{"formula": "Ba5Sn3", "sg": "I4/mcm, tetragonal", "case": "hole carriers", "xc": "r2SCAN with spin–orbit coupling", "remark": "The undoped crystal's own electrons and holes change the coefficient by 10 μV/K or more up to 10²⁰ per cm³ at 300 K, up to 10²⁰ at 600 K and up to 10²¹ at 900 K, and the second set's often at heavier doping and lower temperature too. Those values hang on the overlap, and on giving electrons and holes the same relaxation time. r2SCAN can close a real gap. HSE06 gives these bands no gap", "Seebeck coefficient at 600 K (doping 1e+18 per cm³) [μV/K]": 36, "Seebeck coefficient at 600 K (doping 1e+19 per cm³) [μV/K]": 37, "Seebeck coefficient at 600 K (doping 1e+20 per cm³) [μV/K]": 45, "Seebeck coefficient at 600 K (doping 1e+21 per cm³) [μV/K]": 25}
{"formula": "Sr3Ni2O6", "sg": "R-3c, rhombohedral", "case": "neutral O-site vacancy, under oxygen-rich conditions", "xc": "r2SCAN+U", "formation energy [eV]": 2.33}
{"formula": "MnCrO4", "sg": "P21/c", "xc": "r2SCAN+U", "quadrupole coupling size (Cr) [MHz]": 5.86, "highest NQR line (Cr) [MHz]": 3.06}
{"formula": "MnNb(PO4)2", "sg": "P21/m, monoclinic", "xc": "r2SCAN+U", "field gradient Vzz (Mn) [×10²¹ V/m²]": -8.82, "field gradient's asymmetry (Mn)": 0.57, "quadrupole coupling size (Mn) [MHz]": 70.4, "highest NQR line (Mn) [MHz]": 20.0, "field gradient Vzz (Nb) [×10²¹ V/m²]": -12.7, "field gradient's asymmetry (Nb)": 0.19}
{"formula": "Ca3Mg2In", "sg": "P4/mmm", "xc": "r2SCAN", "mean Bader basin volume (Ca) [Å³]": 17.3, "mean Bader basin volume (Mg) [Å³]": 41.5, "mean Bader basin volume (In) [Å³]": 46.0}
{"formula": "K2CaMgBr6", "sg": "P21/c, monoclinic", "xc": "r2SCAN+rVV10", "electron mass (along b) [m_e]": 0.33, "electron mass (at 10° from the normal to the ab plane) [m_e]": 0.36, "electron mass (at 10° from a) [m_e]": 0.37}
{"formula": "hafnium germanate", "sg": "I41/amd, tetragonal", "xc": "r2SCAN", "formation energy [eV/atom]": -2.81}
{"formula": "CdSi12O24", "sg": "Pm, monoclinic", "xc": "r2SCAN", "density [g/cm³]": 2.33, "energy above competing phases [meV/atom]": 37, "cohesive energy [eV/atom]": 6.29}
{"formula": "Sc2CuAl3", "sg": "Pmm2", "xc": "r2SCAN", "width of hyperbolic range [eV]": 0.00, "mean interband ε2 from 800 to 2500 nm": 32}
{"formula": "CsZnUTe3", "sg": "Cmcm", "xc": "r2SCAN+rVV10", "energy above hull [meV/atom]": 0.0, "cohesive energy [eV/atom]": 3.69, "density [g/cm³]": 6.10, "formation energy with spin-orbit coupling [eV/atom]": -1.002}
{"formula": "MgScAlO4", "sg": "R3m, rhombohedral", "xc": "r2SCAN", "formation energy [eV/atom]": -3.38}
{"formula": "amorphous Hf52La37Al11 oxide", "xc": "r2SCAN+rVV10", "remark": "a learned potential made the glass", "Cahill-Pohl minimum thermal conductivity at 300 K [W/(m K)]": 0.82, "Cahill-Pohl minimum thermal conductivity at high temperature [W/(m K)]": 0.90, "longitudinal speed of sound [km/s]": 4.64, "transverse speed of sound [km/s]": 2.38}
{"formula": "Zr3Te", "sg": "I-4, tetragonal", "case": "dilute Si impurity", "xc": "r2SCAN", "remark": "it replaces Te", "heat of solution at saturation [eV]": 0.04, "change of volume [Å³ per solute atom]": -8.1}
{"formula": "Ge2P2S6", "sg": "Pc, monoclinic", "case": "As atom occupying a S lattice site, Wyck. 2a, frac. coords. 0.2 0.07 0.34, most defect-favoring growth limit", "xc": "r2SCAN+rVV10 with HSE06 band edges", "formation energy with Fermi level at valence band top (charge +3) [eV]": 0.65, "formation energy with Fermi level at valence band top (charge +2) [eV]": 0.15, "formation energy with Fermi level at valence band top (charge +1) [eV]": 0.43, "formation energy with Fermi level at valence band top (charge 0) [eV]": 1.12, "formation energy with Fermi level at valence band top (charge -1) [eV]": 2.13}
{"formula": "La7Pt2Ge2", "sg": "Imm2, orthorhombic", "xc": "r2SCAN", "field gradient Vzz (Ge) [×10²¹ V/m²]": 5.06, "field gradient's asymmetry (Ge)": 0.14, "quadrupole coupling size (Ge) [MHz]": 24.0, "highest NQR line (Ge) [MHz]": 3.99}
{"formula": "GeSi2O6", "sg": "C2/c, monoclinic", "case": "Sb atom occupying a Ge lattice site", "xc": "HSE06", "transition level above valence band (+1/0) [eV]": 3.47, "transition level below conduction band (+1/0) [eV]": 3.16, "transition level above valence band (0/-1) [eV]": 4.19, "transition level below conduction band (0/-1) [eV]": 2.44}